Calculated properties

With r²SCAN, we obtain for Be₂UBa₂P₄ (C2/m) a unit cell volume (Z = 2) of 408.6 Å³.

With r²SCAN, we obtain for VZr₂B₆ (P6/mmm) a volume of the unit cell (9 atoms) of 86.31 Å³.

Calculations on K2H2OS (Pm) with GGA-PBEsol yield a unit cell volume (6 atoms) of 114.8 Å³.

Calculations on Ga₂LiSc (R3̄m) with GGA-PBEsol yield a cell volume V (hexagonal axes, Z = 3) of 205.1 Å³.

With SevenNet-0 (machine-learned potential), we obtain for HfWO4 (Pc) a conventional cell volume (Z = 2) of 141.3 Å³ and a volume per atom of 11.77 Å³.

Calculations on WSSe (R3m) with PET-OMat-S+D3(BJ) (machine-learned potential) yield a unit cell volume (hexagonal axes) of 168.5 Å³, a number of atoms in the cell of 9 and a volume per atom of 18.72 Å³.

With r2SCAN+U, we obtain for NiFr₂F₅ (P4/mmm) a volume of the conventional unit cell (Z = 1) of 177.7 Å³.

Calculations on TaNiCu2 (P4mm) with GGA-PBEsol yield a unit cell volume (4 atoms) of 50.55 Å³ and a volume per atom of 12.64 Å³.

Calculations on Pt₂Nb₃Hf₃ (Pmm2) with GGA-PBEsol yield a unit-cell volume (8 atoms) of 143.1 Å³.

With r2SCAN+U, we obtain for Nb₆CoBa₈O₂₄ (P3̄m1) a cell volume V of 551.9 Å³ and a number of atoms in the cell of 39.

Calculations on Bi₇LaSi₈O₂₈ (C2) with r2SCANh yield a cell volume V of 1222 Å³, a number of atoms in the cell of 88 and a volume per atom of 13.89 Å³.

With vdW-DF-cx, we obtain for SmO₂H (P2₁/m) a unit cell volume (8 atoms) of 94.64 Å³ and a volume per atom of 11.83 Å³.

With PET-OMAD-S+D3(BJ) (machine-learned potential), we obtain for Sr₃BAsO₃ (P6₃/mmc) a unit cell volume (Z = 2) of 295.6 Å³.

With r2SCAN+rVV10, we obtain for Re₂OsCsSe₄Cl₃ (Cc) a unit cell volume (Z = 8) of 2369 Å³.

With GGA-PBEsol, we obtain for ErOF (P4/nmm) a unit-cell volume (6 atoms) of 67.40 Å³.

Calculations on Bi₂Zn₄CsAs (P4/mmm) with r²SCAN yield a unit-cell volume of 219.0 Å³ and a number of atoms in the cell of 8.

Calculations on Al₂In₄PSb₅ (P3m1) with mBEEF yield a cell volume V of 377.7 Å³, a number of atoms in the cell of 12 and a volume per atom of 31.47 Å³.

With r²SCAN, we obtain for ZrInNiSe₃ (P2₁/m) a unit-cell volume (12 atoms) of 285.1 Å³.

With r²SCAN, we obtain for Hg₃MgAs₁₆ (P1) a unit cell volume of 503.0 Å³ and a number of formula units Z of 1.

Calculations on CaFrI₃ (P6₃/mmc) with r2SCAN+rVV10 yield a volume of the unit cell (20 atoms) of 916.8 Å³.

With PBE+D3(BJ), we obtain for HfTeSe (P3m1) a unit cell volume (Z = 1) of 79.45 Å³.

With r²SCAN, we obtain for PdZrGe (Pnma) a unit cell volume (12 atoms) of 205.6 Å³.

Calculations on Ca2Pt2In (C2/c) with SevenNet-0 (machine-learned potential) yield a unit cell volume of 468.9 Å³ and a number of formula units Z of 4.

Calculations on A15 V₃Sb (Pm3̄n) with r²SCAN yield a unit cell volume of 118.0 Å³ and a number of atoms in the cell of 8.